Computed values

When Pt1 Ru7 in Fmm2 is calculated with PET-OMat-S (machine-learned potential), the cell volume (32 atoms) is 446.7 Å³ and the volume per atom is 13.96 Å³. We ran DFT (PBE) on Ga1 N3 Sc1 Y1 in Imm2 and found that its cell volume is 147.0 Å³ and its number of atoms in the cell is 12.